First-principles data

Ge4CSi3 [P3m1] was studied in DFT-PBE, where its volume of the unit cell equals 155.2 Å³ and its number of formula units Z equals 1.
Ag4In7Sb [R3m] was studied in SevenNet-0 (machine-learned potential), where its volume of the unit cell (hexagonal axes) equals 926.2 Å³ and its number of formula units Z equals 3.
Within MS2, barium magnesium tetrafluoride (BaMgF4) [Cmc21] is found to have a volume of the unit cell of 348.0 Å³ and a number of atoms in the cell of 24.
Within DFT-PBEsol, ordered MnS0.25Se0.25Te0.5 [R3m] is found to have a cell volume V (hexagonal axes) of 624.8 Å³ and a number of atoms in the cell of 24.
Within DFT-r2SCAN, Y3Rh7As4 [C2/m] is found to have a unit cell volume of 470.7 Å³ and a number of atoms in the cell of 28.
Within DFT-PBEsol, Sc2TiSiO7 [Cm] is found to have a unit-cell volume of 269.1 Å³, a number of atoms in the cell of 22 and a volume per atom of 12.23 Å³.
WC [P63/mmc] was studied in DFT-PBEsol, where its unit cell volume (8 atoms) equals 82.71 Å³.
Within DFT-HSE06, CaScPO [Pmma] is found to have a cell volume of 157.4 Å³ and a number of atoms in the cell of 8.